Computed values

Q: What does r2SCAN give for technetium in nickel at 650 K?
A: The grain-boundary segregation free energy ΔG$_{seg}$ is -0.199 eV, the segregation energy at the most favourable site is -0.314 eV and the change in crystal volume due to one solute atom is 4.162 Å³.

Q: What does r2SCAN give for iridium in copper at 400 K?
A: The grain-boundary segregation free energy ΔG$_{seg}$ is -0.128 eV, the segregation energy at the most favourable site is -0.261 eV and the change in crystal volume due to one solute atom is 3.79 Å³.